DFT results

CuMnOSe [P63mc]
functional: r2SCAN+rVV10
largest atomic moment: 3.83 μB
magnetisation: 0.00 T
size of the spin polarisation at Fermi level: 0.00 %
lead of parallel spins over the best other order: -48 meV per magnetic atom

MnSb4O12 [P2, no. 3]
functional: r2SCAN+U
remark: the magnetic order is undecided
largest atomic moment: 2.73 μB
magnetisation: 0.17 T
lead of parallel spins over the best other order: 0.0 meV per magnetic atom

Ni2FeV5 [P-4m2, no. 115]
functional: DFT (r2SCAN)
largest atomic moment: 2.35 μB
magnetisation: 0.00 T
size of the spin polarisation at Fermi level: 0.00 %
lead of parallel spins over the best other order: -31 meV per magnetic atom

RuYO4 [P2/c, no. 13]
functional: r2SCAN+rVV10
largest atomic moment: 1.33 μB
magnetisation: 0.00 T
lead of parallel spins over the best other order: -161.1 meV per magnetic atom

Ga2CoO5 [Pnnm, no. 58]
functional: r2SCAN+U
largest atomic moment: 3.00 μB
magnetisation: 0.00 T
lead of parallel spins over the best other order: -85 meV per magnetic atom

Ru4TiZrCr2Sr2Ba4K2O24 [C2/m, no. 12]
functional: DFT (r2SCAN)
largest atomic moment: 2.18 μB
magnetisation: 0.00 T
lead of parallel spins over the best other order: -229 meV per magnetic atom

Fe2SBr2 [C2/m, no. 12]
functional: r2SCAN+rVV10
largest atomic moment: 3.42 μB
magnetisation: 0.00 T

Ag8Hg3Ge4RuTe8S8 [C2]
functional: r2SCAN+rVV10
largest atomic moment: 0.70 μB
magnetisation: 0.00 T
lead of parallel spins over the best other order: -34 meV per magnetic atom

NiMgO2 [P4/mmm, no. 123]
functional: r2SCANh
largest atomic moment: 1.64 μB
magnetisation: 0.00 T
lead of parallel spins over the best other order: -143 meV per magnetic atom

AlCoFeSi [F-43m, no. 216]
functional: DFT (r2SCAN)
largest atomic moment: 0.64 μB
magnetisation: 0.00 T
size of the spin polarisation at Fermi level: 0.00 %
lead of parallel spins over the best other order: -19 meV per magnetic atom

Co2IBr3 [P2221, no. 17]
functional: r2SCAN+U
largest atomic moment: 2.60 μB
magnetisation: 0.00 T
lead of parallel spins over the best other order: -25 meV per magnetic atom